First-principles data

monoclinic HfNbSiGe (P2<sub>1</sub>/m)
functional: PET-OMat-S (machine-learned potential)
conventional cell volume (Z = 2): 136.3 Å³
volume per atom: 17.03 Å³

Zn7S5Se2 (R3m)
functional: PET-OMat-S+D3(BJ) (machine-learned potential)
conventional cell volume (hexagonal axes, Z = 3): 854.3 Å³
volume per atom: 20.34 Å³

orthorhombic Ta<sub>3</sub>CP (Cmcm)
functional: r²SCAN
conventional cell volume: 277.8 Å³
number of atoms in the cell: 20

orthorhombic KLiPdBr<sub>4</sub> (Pmmm)
functional: PET-OMAD-S (machine-learned potential)
conventional cell volume (Z = 1): 200.5 Å³

orthorhombic CaFeN<sub>3</sub> (Cmcm)
functional: r²SCAN
conventional cell volume: 245.8 Å³
number of formula units Z: 4

tetragonal MoRu<sub>3</sub>Ge<sub>2</sub> (P4/mmm)
functional: HSE
conventional cell volume (6 atoms): 81.89 Å³
volume per atom: 13.65 Å³

rhombohedral InGaTe<sub>3</sub> (R32)
functional: PET-MAD-S 1.6 (machine-learned potential)
conventional cell volume (hexagonal axes): 908.7 Å³
number of atoms in the cell: 30

monoclinic Pb<sub>3</sub>CdTe<sub>4</sub> (C2/m)
functional: GFN1-xTB (tight binding)
conventional cell volume (Z = 2): 477.4 Å³

AgMg8Cd7Te16 (Pm)
functional: r²SCAN
conventional cell volume (Z = 1): 1098 Å³

RbMnCl4 (P21/c)
functional: r2SCAN+U
conventional cell volume: 690.5 Å³
number of formula units Z: 4

AuI7 (P-1)
functional: r2SCAN+rVV10
conventional cell volume: 324.2 Å³
number of atoms in the cell: 8

NbW2Mo8 (C2/m)
functional: HSE03
conventional cell volume (Z = 2): 345.1 Å³

FeAuSb4 (P21/c)
functional: GGA-PBEsol
conventional cell volume (Z = 2): 263.7 Å³

La3Al2Tl2Sn2 (Cm)
functional: GGA-PBEsol
conventional cell volume (Z = 2): 491.8 Å³

AuCuCd2Pb2 (F222)
functional: SevenNet-l3i5 (machine-learned potential)
conventional cell volume: 564.1 Å³
number of atoms in the cell: 24
volume per atom: 23.50 Å³

orthorhombic ordered GeS<sub>0.4</sub>Se<sub>0.6</sub> (Immm)
functional: r²SCAN
conventional cell volume: 420.8 Å³
number of atoms in the cell: 20
volume per atom: 21.04 Å³

SrRuP (P4/nmm)
functional: GGA-PBEsol
conventional cell volume: 140.6 Å³
number of formula units Z: 2

pyrochlore Lu<sub>2</sub>Ti<sub>2</sub>O<sub>7</sub>
functional: GGA-PBEsol
conventional cell volume: 989.0 Å³
number of atoms in the cell: 88

orthorhombic BiBr<sub>2</sub>F (Immm)
functional: r2SCAN+rVV10
conventional cell volume: 235.7 Å³
number of atoms in the cell: 8

trigonal SrSnTeO<sub>6</sub> (P312)
functional: r²SCAN
conventional cell volume (Z = 1): 131.5 Å³

BaSr3Ca4 (Immm)
functional: r²SCAN
conventional cell volume: 811.8 Å³
number of atoms in the cell: 16
volume per atom: 50.74 Å³

pyrite-type NiSe<sub>2</sub>
functional: vdW-DF-cx
conventional cell volume: 201.4 Å³
number of formula units Z: 4

rock-salt TaC (Fm-3m)
functional: PET-MAD-S 1.6 (machine-learned potential)
conventional cell volume (8 atoms): 88.81 Å³
volume per atom: 11.10 Å³

monoclinic TiTeSe (Cm)
functional: HSE06+D3(BJ)
conventional cell volume (18 atoms): 405.4 Å³